Computed values

At the r2SCAN meta-GGA level, TaNb4Se2S2 (C2/m) shows a reflectivity (450 nm) of 48 %, a reflectivity (550 nm) of 51 %, a reflectivity (633 nm) of 52 % and a reflectivity (650 nm) of 52 %. At the r2SCAN meta-GGA level, InNiCo2C (P4/mmm) shows a ΔH_f of 0.06 eV atom⁻¹. According to r2SCAN meta-GGA, Cr4WNb (F-43m) has a magnetic moment at the Nb site of 0.08 μ_B, a magnetic moment at the W site of 0.06 μ_B and a magnetic moment at the Cr site of 0.18 μ_B. According to r²SCAN+U, Re2CrSr4O12 (R-3m) has a Cr 3d orbital occupancy per atom of 4.1, a Cr 3d-band center vs. E_F (occupied states) of -3.84 eV, a Re 5d orbital occupancy per atom of 4.0, a Re 5d-band center vs. E_F (occupied states) of -7.16 eV, an O 2p orbital occupancy per atom of 5.0 and an O 2p-band center vs. E_F (occupied states) of -4.81 eV.